ReAlSi [I4mm] (temperature: 300) was studied in r²SCAN+rVV10, where its maximum directional lattice thermal conductivity at 300 K from the Boltzmann transport equation with r2SCAN equals 25.61 W m-1 K-1, its isotopically pure average lattice thermal conductivity at 300 K (r2SCAN, BTE) equals 25.35 W m-1 K-1, its fractional four-phonon contribution to the inverse lifetime of heat-carrying phonons at 300 K from Boltzmann transport theory at the r2SCAN level equals 2.1 %, its phonon MFP at 50% of cumulative κ$_{L}$ at 300 K from the Boltzmann transport equation with r2SCAN equals 69.8 nm, its κ$_{L}$ along a at 300 K (BTE, r2SCAN) equals 25.61 W m-1 K-1 and its b-axis κ$_{l}$ at T = 300 K obtained by solving the BTE with the r²SCAN functional equals 25.61 W m-1 K-1.